DFT results

With DFT-r2SCAN, we obtain for Rb₃NaCd₂F₉ (space group P3̄m1) a number of electrons in occupied 4p states per Rb atom of 6.0, an EF-referenced center of mass of the occupied Rb 4p partial DOS of -7.64 eV, a number of electrons in occupied 4d states per Cd atom of 9.8, an EF-referenced center of mass of the occupied Cd 4d partial DOS of -5.53 eV, a number of electrons in occupied 2p states per F atom of 5.7 and an EF-referenced center of mass of the occupied F 2p partial DOS of -1.68 eV.
With HSE06 with spin–orbit coupling, we obtain for Ge₃Te₂Se (space group Pmmn) a Seebeck coefficient S (undoped, DOS scattering, 900 K) of 250 μV/K.
With DFT-PBEsol, we obtain for Sc₃LuO₆ (space group P3m1) a lowest zone-center optical phonon frequency (negative if imaginary) of 85.31 cm⁻¹, an orientationally averaged electronic relative permittivity εr,∞ of 5.060, a static refractive index n(0) averaged over directions of 2.249 and a birefringence (ne − no) of -0.087.
With RPBE, we obtain for Cu₃VO₄ (copper(I) vanadate) (space group I4̄2m) (compare: mixture) a V_RPBE of 12.39 A^3/atom and an E_form (GGA-RPBE) of -1.074 eV per atom.
With dielectric-dependent PBE0, we obtain for a-Si₀.₇Sc₀.₃O₁.₅₉N₀.₁₈/GaN (remark: a learned potential made the glass) a calculated band gap of the dielectric of 7.62 eV.
Calculations on the AlP/GaP heterojunction, pseudomorphic on GaAs₀.₈₇₅P₀.₁₂₅(110) with HSE06 with spin–orbit coupling yield a conduction band offset of GaP with respect to AlP of 0.358 eV, a valence band offset of AlP with respect to GaP of -0.573 eV, a calculated Eg(AlP) of 2.07 eV and a calculated Eg(GaP) of 1.86 eV. In experiments on the interface of AlP with GaP (zincblende), the valence band offset is 0.55 eV (GaP's edge is the higher).
Calculations on the (11-20) surface of rhombohedral BaBiO3 (space group R-3) (6.2 Å film) with r²SCAN+rVV10 yield a calculated min. direct gap of 1.338 eV.
Calculations on Ba₂Ni₂Au (space group Immm) with DFT-r2SCAN yield a C11 of 94.0 GPa, a C12 of 30.0 GPa, a C13 of 29.5 GPa, a C22 of 20.8 GPa, a C23 of 20.9 GPa and a C33 of 70.9 GPa.
With DFT-r2SCAN, we obtain for NaB₃H₈ (sodium octahydrotriborate) (space group Pmn2₁) (remark: signs depend on the cell's orientation) a NLO coefficient d32 of -0.42 pm/V, a NLO coefficient d33 of -0.33 pm/V and a NLO coefficient d31 of -0.14 pm/V.
With r²SCAN+rVV10, we obtain for C7H10F6O3 (space group P21) a C46 of 1.2 GPa.
With DFT-r2SCAN, we obtain for Zr₃Rh₃Zn₂ (space group P6₃/mcm) a product of resistivity and electron mean free path along the least favourable axis of 19.2 ×10⁻¹⁶ Ω m².
With DFT-r2SCAN, we obtain for La₂FeNiSi₄ (space group Amm2) a number of electrons in occupied 5d states per La atom of 2.4, an EF-referenced center of mass of the occupied La 5d partial DOS of -2.64 eV, a number of electrons in occupied 4f states per La atom of 0.2, an EF-referenced center of mass of the occupied La 4f partial DOS of -1.94 eV, a number of electrons in occupied 3d states per Fe atom of 6.9 and an EF-referenced center of mass of the occupied Fe 3d partial DOS of -2.10 eV.